Computed values

Within DFT-HSE06, Rb2Mg3PaF12 (R-3m) is found to have a calculated bandgap energy of 3.56 eV.
Hf4Zn3Ga (Pmmm) was studied in DFT-r2SCAN, where its calculated bandgap energy equals 0.00 eV.